With PET-OMat-S (machine-learned potential), we obtain for monoclinic Sc6As2PSe3 (C2/m, no. 12) a conventional cell volume (Z = 2) of 485.5 Å³. Calculations on La3MnAsO3Te (P4/nmm) with r2SCAN meta-GGA yield a conventional cell volume (Z = 2) of 378.5 Å³. Calculations on triclinic Rb2InBiBrCl5 (P1, no. 1) with r2SCAN meta-GGA yield a conventional cell volume of 358.5 Å³ and a number of formula units Z of 1. With r²SCAN+D3(BJ), we obtain for monoclinic Nb3SeTe8 (C2/m, no. 12) a conventional cell volume of 666.6 Å³ and a number of atoms in the cell of 24. With r2SCAN meta-GGA, we obtain for orthorhombic BeZrN2 (Cmcm, no. 63) a conventional cell volume of 148.5 Å³ and a number of formula units Z of 4. Calculations on monoclinic Zn2GeSiN4 (Pc, no. 7) with SevenNet-0 (machine-learned potential) yield a conventional cell volume of 178.3 Å³ and a number of formula units Z of 2. With SevenNet-l3i5+D3(BJ) (machine-learned potential), we obtain for rhombohedral Ga4AlSb5 (R3m, no. 160) a conventional cell volume (hexagonal axes) of 837.5 Å³ and a number of formula units Z of 3. With r²SCAN+rVV10, we obtain for triclinic Cs2SnO2 (P-1, no. 2) a conventional cell volume (20 atoms) of 546.4 Å³. Calculations on VCrMnSi (F-43m) with GGA-PBEsol yield a conventional cell volume of 182.4 Å³ and a number of formula units Z of 4. With r2SCAN meta-GGA, we obtain for monoclinic TaNb2W8 (C2/m, no. 12) a conventional cell volume (Z = 2) of 360.1 Å³. With MACE-MPA-0 (machine-learned potential), we obtain for monoclinic Au2ZnSiS2Se2 (C2, no. 5) a conventional cell volume of 368.1 Å³, a number of formula units Z of 2 and a volume per atom of 23.00 Å³. Calculations on tetragonal Nb3Pt2 (I4/mmm, no. 139) with GGA-PBEsol yield a conventional cell volume (Z = 2) of 166.7 Å³. With PET-OMat-S (machine-learned potential), we obtain for hexagonal La2Cu2GeGa (P-6m2, no. 187) a conventional cell volume (Z = 1) of 134.7 Å³. Calculations on tetragonal Sr4Au2N (I4/mmm, no. 139) with MACE-MPA-0 (machine-learned potential) yield a conventional cell volume (Z = 2) of 423.2 Å³. With r2SCAN meta-GGA, we obtain for BaIn (I4/mmm) a conventional cell volume of 600.3 Å³ and a number of atoms in the cell of 16. With GGA-PBE, we obtain for tetragonal GdPaO4 (P4/mmm, no. 123) a conventional cell volume of 79.86 Å³ and a number of formula units Z of 1.